formula; method; share of the lattice thermal conductivity that is tunnelling between modes at 300 K by the Boltzmann equation in r2SCAN+U [%]; mean width of the phonons, as a share of their frequency, at 300 K by the Boltzmann equation in r2SCAN+U [%]
spinel Cr2MgO4; Boltzmann equation in r²SCAN+U; 1.00; 0.40